First-principles data

Formula  Space group  System  Theory  Remark  Result
LaTaO4(100) covered by MgSe(100)  -  -  r2SCAN+rVV10 with HSE06 band edges  -  Ev(MgSe) - Ev(LaTaO4) 2.97 eV; Ec(MgSe) - Ec(LaTaO4) 0.50 eV
Co6Fe5Mn  Immm  (001) surface plane  r²SCAN  -  surface formation energy 2.7 J m⁻²
Nd2Mn3Cu9P7  P-6  -  r²SCAN  4f moments left out  normalized volume derivative of the magnetic moment, (V/M)(dM/dV) 0.43; bulk modulus −V(∂P/∂V) 116 GPa
MgVO(AsO4)  P212121  at 300 K  r²SCAN  -  median mean free path of heat-carrying phonons 3.9 nm; median group velocity of heat-carrying phonons 2.1 km/s; median heat-carrier lifetime 2.0 ps